{"compound": "Sr2ScAlS5", "space_group": "No. 36", "method": "r2SCAN", "specific isochoric heat capacity c_v at T = 298 K [J g⁻¹ K⁻¹]": 0.497}
{"compound": "ordered Ba1.5Sr0.5Si", "space_group": "No. 26", "method": "r2SCAN", "specific isochoric heat capacity c_v at T = 298 K [J g⁻¹ K⁻¹]": 0.262}